DFT (r2SCAN) predicts that Li3Mn2PaSe6 (C2/m, monoclinic) has a magnetic moment of 0.00 μB per formula unit.

DFT (r2SCAN) gives Co5Ni3Pt2 (Amm2) (remark: another spin order may be lower) a magnetic moment of 12.38 μB per formula unit.

DFT (r2SCAN) gives Si3Yb (I4/mmm, tetragonal) a magnetic moment of 0.00 μB per formula unit.

HSEsol predicts that Bi7Al16AsSe32 (I4) has a net moment per formula unit of 0.00 μB.

DFT (r2SCAN) gives VP2O7 (P21) a total magnetic moment per formula unit of 1.0 μB.

DFT (r2SCAN) predicts that NiSi3 (P21/m, monoclinic) has a total magnetic moment of 0.00 μB per formula unit.

DFT-PBEsol predicts that Co8NbTi2W (Pmm2, orthorhombic) (remark: doubtful; another spin order may be lower) has a net magnetic moment of 2.20 μB/formula unit.

DFT (r2SCAN) predicts that scotlandite (O3PbS) has a net magnetic moment of 0.00 μB per formula unit.

r2SCAN+U gives AlCsF6V (Imma, orthorhombic) a total magnetic moment per formula unit of 3.00 μB.

r2SCAN+rVV10 gives SSe3V2 (Pmn21, orthorhombic) (remark: another spin order may be lower) a total magnetic moment of 2.17 μB per formula unit.

DFT (r2SCAN) predicts that CoF6Hf (Cmme, orthorhombic) has a total spin moment of 0.00 μB per formula unit.

MS-PBEl predicts that IrNiPd4 (Amm2) (remark: another spin order may be lower) has a magnetic moment of 2.22 μB per formula unit.

rVV10 gives Co2In3Ni (P4/mmm, tetragonal) (remark: another spin order may be lower) a total spin moment per formula unit of 1.33 μB.

vdW-DF-cx predicts that Br4MgV (P2/m, monoclinic) (remark: other calculations of this phase find no net moment) has a magnetic moment per formula unit of 3.0 μB.

revTPSS gives AsTeTi (Immm, orthorhombic) a total magnetic moment per formula unit of 0.00 μB.

r2SCAN+rVV10 predicts that Mn3Ni2O12V3 (P1, triclinic) has a magnetic moment of 12.0 μB per formula unit.

DFT (r2SCAN) predicts that Cu4Sn4Zr3 (I-42m, tetragonal) has a total magnetic moment per formula unit of 0.00 μB.

DFT (r2SCAN) predicts that AlFe8Nb2Ta (P3m1, trigonal) has a magnetic moment per formula unit of 15.92 μB.

DFT (r2SCAN) gives Sc2AsS (P4/mmm) a net magnetic moment per f.u. of 0.00 μB.

DFT (r2SCAN) gives Nb5Pt (Cmmm, orthorhombic) a magnetic moment of 0.00 μB per formula unit.

r2SCAN+rVV10 predicts that BiFMg2Se3 (C2/m, monoclinic) has a magnetic moment of 0.00 μB per formula unit.

vdW-DF predicts that B2Mn5 (C2/c, monoclinic) (remark: another spin order may be lower) has a magnetic moment per formula unit of 1.95 μB.

r2SCAN+rVV10 predicts that Cl4Si (I41/amd, tetragonal) has a magnetic moment of 0.00 μB per formula unit.

MVS predicts that IrMn7 (Fm-3m) (remark: doubtful: the cells may be in different spin or electronic states, so their differences needn't come from the stated change) has a total spin moment per formula unit of 12.22 μB.

r2SCANh predicts that B2Ba2CdO6 (C2/m, monoclinic) has a magnetic moment per formula unit of 0.00 μB.

DFT (r2SCAN) gives Al3Cr (I4/mmm, tetragonal) (remark: not the ground state) a magnetic moment of 2.08 μB per formula unit.

DFT (r2SCAN) gives Si3SnTi2 (C2221, orthorhombic) a magnetic moment per formula unit of 0.00 μB.

DFT (r2SCAN) predicts that AuS2Tl (Pmna, orthorhombic) has a magnetic moment per formula unit of 0.00 μB.

HISS predicts that Au4Cu3Fe (Pmmm, orthorhombic) (remark: doubtful: it relaxed to a cell whose proportions differ from the given one's by over 8%; another spin order may be lower) has a total spin moment of 3.35 μB per formula unit.

DFT (r2SCAN) predicts that NaTa(BO3)2 (R-3c) has a net magnetic moment of 0.00 μB per formula unit.

RPBE predicts that Co3NiCu (R3m) (remark: another spin order may be lower) has a magnetic moment of 5.42 μB/formula unit.

r2SCANh gives Ag4SnSe5 (P1) a total magnetic moment of 0.00 μB/formula unit.